{"formula": "hexagonal Ru5Ir", "sg": "P-62m, no. 189", "xc": "GGA-PBEsol", "unit cell volume (6 atoms) [Å³]": 80.59}
{"formula": "tetragonal Sr2Zr2Ni3O8", "sg": "I4/mmm, no. 139", "xc": "MACE-MPA-0 (machine-learned potential)", "cell volume V [Å³]": 399.8, "number of atoms in the cell": 30}
{"formula": "orthorhombic GeBrF", "sg": "Pnma, no. 62", "xc": "r²SCAN", "cell volume (12 atoms) [Å³]": 295.1}
{"formula": "Zr3TiNb2N6", "sg": "C2/m", "xc": "GGA-PBEsol", "volume of the unit cell [Å³]": 263.4, "number of formula units Z": 2}
{"formula": "hexagonal KTl2", "sg": "P6/mmm, no. 191", "xc": "r²SCAN", "unit cell volume [Å³]": 204.7, "number of atoms in the cell": 6, "volume per atom [Å³]": 34.12}
{"formula": "Al4AsP3", "sg": "P-43m", "xc": "GGA-PBEsol", "cell volume [Å³]": 170.8, "number of formula units Z": 1}
{"formula": "monoclinic Mg3Mn2N4", "sg": "C2/m, no. 12", "xc": "r²SCAN", "volume of the conventional unit cell (Z = 4) [Å³]": 380.9, "volume per atom [Å³]": 10.58}
{"formula": "Ca2S3O3", "sg": "C2", "xc": "HSE", "volume of the conventional unit cell (Z = 2) [Å³]": 280.2, "volume per atom [Å³]": 17.52}